{"formula": "rhombohedral BMgPt3", "sg": "No. 166", "xc": "r2SCAN", "DOS at E_F [per eV per atom]": 0.19}
{"formula": "hexagonal As2AuBa2Pt", "sg": "No. 187", "xc": "r²SCAN+rVV10", "DOS at E_F [per eV per atom]": 0.26}
{"formula": "tetragonal Al4H11Th8", "sg": "No. 111", "xc": "r2SCAN", "DOS at E_F [per eV per atom]": 0.27}
{"formula": "orthorhombic Ba2GaMnSe5", "sg": "No. 36", "xc": "r²SCAN+rVV10", "DOS at E_F [per eV per atom]": 0.26}
{"formula": "hexagonal Al2CuZr6", "sg": "No. 189", "xc": "r2SCAN", "DOS at E_F [per eV per atom]": 1.01}
{"formula": "Sc8PdAu2", "sg": "C2/m", "xc": "r2SCAN", "DOS at E_F [per eV per atom]": 0.44}
{"formula": "cubic CsO6Te2", "sg": "No. 227", "xc": "r2SCAN", "DOS at E_F [per eV per atom]": 0.034}
{"formula": "hexagonal BGe3Tb5", "sg": "No. 193", "xc": "r2SCAN", "DOS at E_F [per eV per atom]": 0.78}
{"formula": "tetragonal LaNi2", "sg": "No. 141", "xc": "r2SCAN", "DOS at E_F [per eV per atom]": 0.82}
{"formula": "tetragonal BCu2S4Sr", "sg": "No. 121", "xc": "r2SCAN", "DOS at E_F [per eV per atom]": 0.45}
{"formula": "LaFe4B4", "sg": "P42/n", "xc": "r2SCAN", "DOS at E_F [per eV per atom]": 0.47}
{"formula": "orthorhombic Ge6Nb2Ti", "sg": "No. 21", "xc": "r2SCAN", "DOS at E_F [per eV per atom]": 0.23}